r2SCAN+rVV10 predicts that RbAuTe4 (#15) has a unit cell volume (24 atoms) of 886.1 Å³ and a volume per atom of 36.92 Å³.

PBE predicts that NaYBi (#139) has a unit cell volume (Z = 4) of 354.9 Å³ and a volume per atom of 29.57 Å³.

PBEsol predicts that ordered Ta0.5Nb0.5N (#174) has a unit cell volume (12 atoms) of 134.6 Å³.

r2SCAN predicts that KVO3 (#57) has a unit cell volume of 313.0 Å³ and a number of atoms in the cell of 20.

PET-MAD-S 1.6 (machine-learned potential) predicts that ZrSiC2 (R3m) has a unit cell volume (hexagonal axes, Z = 3) of 161.0 Å³.

rSCAN gives zinc-blende SiC a unit cell volume of 82.24 Å³ and a number of atoms in the cell of 8.

LDA gives 1T-TiSe2 (#164) a unit cell volume (3 atoms) of 61.08 Å³ and a volume per atom of 20.36 Å³.

r2SCAN gives Li6Be2O5 (#2) a unit cell volume of 221.3 Å³ and a number of atoms in the cell of 26.

WC predicts that Sr2Mg2SiGe (#99) has a unit cell volume of 152.9 Å³ and a number of formula units Z of 1.

Stillinger-Weber (force field) predicts that CdZn3Se3Te (#25) has a unit cell volume of 203.1 Å³ and a number of formula units Z of 1.

B3LYP predicts that Na2Te (#225) has a unit cell volume (Z = 4) of 396.7 Å³ and a volume per atom of 33.06 Å³.

PBEsol gives HfNb2MoC4 (#12) a unit cell volume (Z = 2) of 176.6 Å³.

PET-OMat-S (machine-learned potential) predicts that TiWO5 (Pm) has a unit cell volume of 173.3 Å³ and a number of atoms in the cell of 14.

MACE-MPA-0+D3(BJ) (machine-learned potential) predicts that In3As2P (#36) has a unit cell volume of 663.7 Å³, a number of atoms in the cell of 24 and a volume per atom of 27.65 Å³.

PBEsol gives Mo2Ru (#164) a unit cell volume (6 atoms) of 88.70 Å³.

PET-OMat-S (machine-learned potential) gives Pt3Pd4Sn (C2/m) a unit cell volume of 255.1 Å³, a number of atoms in the cell of 16 and a volume per atom of 15.94 Å³.

r2SCAN predicts that Mn3Pd12Bi (#123) has a unit cell volume (16 atoms) of 247.0 Å³.

MACE-MPA-0 (machine-learned potential) gives NiPt5Fe2 (#139) a unit cell volume of 231.1 Å³ and a number of atoms in the cell of 16.

PET-OMat-S (machine-learned potential) gives CdZn5STe3Se2 (#6) a unit cell volume (12 atoms) of 322.7 Å³ and a volume per atom of 26.89 Å³.

r2SCAN-L gives Mg3Al3Si2TaO14 (#150) a unit cell volume (Z = 1) of 243.3 Å³ and a volume per atom of 10.58 Å³.

vdW-DF gives SrLaCo (#63) a unit cell volume (12 atoms) of 388.6 Å³.

r2SCAN gives ordered ScSn0.5Ge0.5 (#12) a unit cell volume of 683.2 Å³ and a number of atoms in the cell of 32.

PBEsol predicts that YRhP (#189) has a unit cell volume of 149.4 Å³ and a number of formula units Z of 3.

HSE06 gives Sr8Bi6PaSbO24 (#2) a unit cell volume (40 atoms) of 614.8 Å³ and a volume per atom of 15.37 Å³.

PBE predicts that Mn2PBr (#8) has a unit cell volume (8 atoms) of 159.7 Å³.

MEAM (force field) gives Fe2Co2Ni5 (C2/m) a unit cell volume (Z = 2) of 202.1 Å³.

GFN1-xTB (tight binding) predicts that wurtzite BAs (P63mc) has a unit cell volume (4 atoms) of 52.26 Å³.

PET-OMat-S (machine-learned potential) gives V3Pb (P63/mmc) a unit cell volume (Z = 2) of 131.7 Å³.

r2SCAN predicts that Ca2NH (#227) has a unit cell volume of 1018 Å³ and a number of atoms in the cell of 64.

PBEsol gives O3-NaCoO2 a unit cell volume (hexagonal axes) of 111.3 Å³ and a number of formula units Z of 3.

PBE predicts that SrHfH6 (#166) has a unit cell volume (hexagonal axes) of 202.2 Å³ and a number of atoms in the cell of 24.

r2SCAN gives Tm2Cd6Zn (#191) a unit cell volume of 198.7 Å³ and a number of formula units Z of 1.